When AuPdRhBa6 (space group P-31c, no. 163) is calculated with r2SCAN, the maximum ρλ over the transport axes is 46.5 ×10⁻¹⁶ Ω m². When GaMn (space group Cmcm, no. 63) is calculated with PET-OMat-S (machine-learned potential), the lowest ω_opt(Γ) (< 0 if imaginary) is 50.36 1/cm. When In2ZnCo6Sc3 (space group C2/m, no. 12) is calculated with LDA (remark: doubtful: it includes the strain energy of another functional's geometry), the E_f is -0.22 eV/atom. When holes in ScF3 (space group Pm-3m) is calculated with r2SCAN with spin–orbit coupling, the Seebeck coefficient (1e+18 cm⁻³ doping, 600 K) is 882 μV/K, the Seebeck coefficient (1e+19 cm⁻³ doping, 600 K) is 684 μV/K, the Seebeck coefficient (1e+20 cm⁻³ doping, 600 K) is 485 μV/K and the Seebeck coefficient (1e+21 cm⁻³ doping, 600 K) is 287 μV/K. When RuCuBaF7 (space group Cc, no. 9) is calculated with r2SCAN, the hole effective mass at 4° from the c* axis is 28 m0 and the effective mass of holes in the b direction is 44 m0. We ran HSE06 on WZrCu6S8 (space group F-43m, no. 216) and found that its electronic dielectric constant is 5.52, its optical index n is 2.35, its optical birefringence is 0.000, its reflectance in the transparent region below the gap is 0.162 and its electronic polarizability is 47.7 Å³ per formula unit. When Rb2PaUS6 (space group Fm-3m) is calculated with r2SCAN+rVV10, the hull distance is 1 meV atom⁻¹, the E_coh is 5.02 eV/atom, the mass per unit volume is 4.88 g cm⁻³ and the energy of formation including the spin-orbit interaction is -1.731 eV/atom. We ran BLYP on Be2SiCN4 (space group I2_12_12_1, no. 24) and found that its conduction-band effective mass is 0.91 m0. We ran r2SCAN on Pt5TaMg4 (space group P4/mmm, no. 123) and found that its unscreened plasma frequency is 5.70 eV, its v_F,rms is 7.62 ×10⁵ m/s, its ρ_0 × λ is 12.7 ×10⁻¹⁶ Ω m², its smallest intraband plasma frequency is 5.54 eV, its largest principal value of ω_p is 5.78 eV and its ρλ product along the best axis is 11.9 ×10⁻¹⁶ Ω m². When ZrTiMn4 (space group F-43m) is calculated with PBEsol, the E_f is -0.26 eV/atom. We ran r2SCAN on PbNa4Cl6 (space group Cmcm, no. 63) and found that its energy spacing of the two uppermost valence bands is 0.00 eV. We ran r2SCAN on CaPtAl9 (space group P63/mmc) and found that its width of the energy range where the principal components of Re ε differ in sign is 0.00 eV and its ⟨ε_2^inter⟩ (800–2500 nm) is 56. When CuNbTaHf (space group F-43m, no. 216) is calculated with PBEsol, the θ_D from elastic constants is 286.7 K. When CsAgCdBr4 (space group P21/m) is calculated with r2SCAN+rVV10, the b-axis electron effective mass is 0.35 m0, the m_e* at 19° from the ab-plane normal is 0.36 m0 and the effective electron mass at 19° to the a direction is 0.42 m0. We ran HSE06 on Sc3YP4 (space group Cmmm, no. 65) and found that its theoretical electronic band gap is 0.00 eV. We ran r2SCAN on AuLi7N2 (space group Cmmm, no. 65) and found that its c-axis hole effective mass is 0.16 m0, its hole mass along the a-axis is 0.68 m0 and its effective mass of holes in the b direction is 0.84 m0.